crystal & symmetry & theory & net magnetic moment (non-collinear calculation) [μB per formula unit] \\
\hline
Th2W2O7 & Fd-3m & r²SCAN+U, by a search for non-collinear orders & 0.00 \\